Simulation summary

According to GAM, Pt6V2B [Fm-3m] (remark: another spin order may be lower) has a net moment per formula unit of 5.05 μB. At the r²SCAN level, GaFeMnW [F-43m] shows a magnetic moment of 0.00 μB/formula unit.